Calculated properties

| Crystal | Symmetry | Functional | Result |
|---|---|---|---|
| InGaAl2N4 | Pm | LDA | unit cell volume 93.18 Å³; number of formula units Z 1 |
| LaO<sub>3</sub> | Cmcm, orthorhombic | MACE-MPA-0 (machine-learned potential) | unit cell volume 218.5 Å³; number of atoms in the cell 16 |
| rubidium chloride (RbCl) | P6<sub>3</sub>/mmc, hexagonal | r2SCAN | unit cell volume 143.8 Å³; number of atoms in the cell 4 |
| In<sub>2</sub>ZnSnN<sub>4</sub> | Pm, monoclinic | r2SCAN | unit cell volume 116.7 Å³; number of formula units Z 1; volume per atom 14.59 Å³ |
| Pt<sub>2</sub>PdSe<sub>6</sub> | P-31m, trigonal | r2SCAN+D3(BJ)-ATM | unit cell volume (9 atoms) 185.6 Å³; volume per atom 20.62 Å³ |
| A15 V<sub>3</sub>Sn | Pm-3n, cubic | r2SCAN | unit cell volume 120.2 Å³; number of atoms in the cell 8 |
| ideal beta-cristobalite germanium oxide | - | HSE06 | unit cell volume 495.8 Å³; number of formula units Z 8 |
| tin(IV) oxide (SnO<sub>2</sub>) | Pbca, orthorhombic | PET-OMat-S (machine-learned potential) | unit cell volume (24 atoms) 316.5 Å³ |
| AgMg<sub>15</sub>Si<sub>8</sub>O<sub>32</sub> | C2/m, monoclinic | r2SCAN0 | unit cell volume 1044 Å³; number of atoms in the cell 112 |
| D023 zirconium trialuminide | - | EAM (force field) | unit cell volume (Z = 4) 295.6 Å³; volume per atom 18.47 Å³ |
| AlHSe | Pnnm, orthorhombic | r2SCAN+rVV10 | unit cell volume 225.5 Å³; number of atoms in the cell 12; volume per atom 18.79 Å³ |
| TiTaMo<sub>2</sub> | Cmcm, orthorhombic | PET-OMAD-S (machine-learned potential) | unit cell volume 253.4 Å³; number of atoms in the cell 16 |